First-principles data

formula & space group & functional & result \\
\hline
Sr$_{2}$Mg$_{2}$ZnAu$_{3}$In$_{4}$ & Cm & SevenNet-l3i5 (machine-learned potential) & cell volume V 587.1 Å³; number of formula units Z 2 \\
NiAs-type nickel bismuthide & P6$_{3}$/mmc & MACE-MPA-0 (machine-learned potential) & cell volume V 79.77 Å³; number of atoms in the cell 4 \\
LiLaNpO$_{5}$ & C2/c & r2SCAN+U & cell volume V 471.0 Å³; number of formula units Z 4 \\
Bi$_{2}$NiZrO$_{6}$ & P2$_{1}$/c & r2SCAN+U & cell volume V (20 atoms) 258.2 Å³ \\
Al$_{2}$GaBNAs$_{3}$ & Amm2 & PBEsol & cell volume V 275.0 Å³; number of atoms in the cell 16 \\
Sr2ZrSnO6 & P21/c & rigid-ion Morse (force field) & cell volume V 274.0 Å³; number of atoms in the cell 20 \\
Pd$_{6}$Hg$_{9}$ZnTe$_{2}$ & P$\bar{4}$m2 & r2SCAN+rVV10 & cell volume V 388.6 Å³; number of atoms in the cell 18 \\
MgHfTa2O8 & C2 & PBE & cell volume V (Z = 2) 270.1 Å³; volume per atom 11.26 Å³ \\
AlMo5O9 & P-3 & r2SCAN+U & cell volume V 342.0 Å³; number of atoms in the cell 30 \\
GaAlP$_{2}$ & P3m1 & r2SCAN & cell volume V 244.5 Å³; number of formula units Z 3 \\
Y$_{4}$NiBi & P2$_{1}$/m & r2SCAN & cell volume V (Z = 2) 332.8 Å³; volume per atom 27.73 Å³ \\
La$_{2}$CuAlO$_{6}$ & R$\bar{3}$ & HSE06 & cell volume V (hexagonal axes, 30 atoms) 336.0 Å³; volume per atom 11.20 Å³ \\
Ca$_{3}$Ce$_{2}$ZrP$_{6}$ & C2/m & r2SCAN & cell volume V (24 atoms) 565.2 Å³ \\
Cs$_{2}$Sr$_{2}$(CO$_{3}$)$_{3}$ & I2$_{1}$3 & r2SCAN+rVV10 & cell volume V 993.9 Å³; number of atoms in the cell 64 \\
cubic perovskite lanthanum aluminate & - & LDA & cell volume V 52.50 Å³; number of formula units Z 1 \\
Ag$_{2}$HgSnSTe$_{3}$ & Cm & SevenNet-0 (machine-learned potential) & cell volume V (Z = 2) 518.8 Å³ \\
TaCoAl$_{5}$ & P4/mmm & r2SCAN & cell volume V 105.8 Å³; number of atoms in the cell 7; volume per atom 15.12 Å³ \\
RbMoO2(AsO4) & Fddd & r2SCAN & cell volume V (Z = 16) 2324 Å³ \\
Bi2O(SeO4)2 & P-1 & r2SCAN & cell volume V (78 atoms) 1161 Å³ \\
SrCa$_{2}$Al$_{2}$Ge$_{2}$ & Immm & r2SCAN & cell volume V 362.3 Å³; number of atoms in the cell 14 \\
B$_{4}$N$_{2}$PAs & P3m1 & GFN1-xTB (tight binding) & cell volume V 75.01 Å³; number of atoms in the cell 8 \\
TiWPtCu & P4mm & r2SCAN & cell volume V 59.13 Å³; number of formula units Z 1 \\
K$_{2}$Cu(C$_{2}$O$_{4}$)$_{2}$·4H$_{2}$O & P2$_{1}$/c & r2SCAN+rVV10 & cell volume V (Z = 2) 562.7 Å³ \\
Ca$_{3}$AuZn$_{8}$ & R3m & r2SCAN & cell volume V (hexagonal axes, 36 atoms) 653.4 Å³; volume per atom 18.15 Å³ \\
Ga$_{2}$Al$_{3}$P$_{5}$ & Cm & PET-OMat-S (machine-learned potential) & cell volume V 417.6 Å³; number of atoms in the cell 20; volume per atom 20.88 Å³ \\
HfZrCo$_{4}$Si$_{2}$ & P3m1 & r2SCAN & cell volume V 310.1 Å³; number of atoms in the cell 24; volume per atom 12.92 Å³ \\
Ti4FeS8 & C2/m & PBEsol & cell volume V (Z = 2) 416.1 Å³ \\
LiBiSe2 & I41/amd & r2SCAN & cell volume V 391.8 Å³; number of atoms in the cell 16; volume per atom 24.49 Å³ \\
SbGaS$_{2}$Te & Imm2 & PBE & cell volume V (Z = 4) 646.2 Å³ \\
LaNiC$_{2}$ (lanthanum nickel carbide) & Amm2 & vdW-DF3-opt2 & cell volume V (Z = 2) 109.9 Å³ \\
ZnAl$_{2}$GeN$_{4}$ & I$\bar{4}$2m & HSE06 & cell volume V 173.6 Å³; number of atoms in the cell 16 \\
CoNiCu$_{4}$ & P2/m & r2SCAN & cell volume V (Z = 1) 67.12 Å³ \\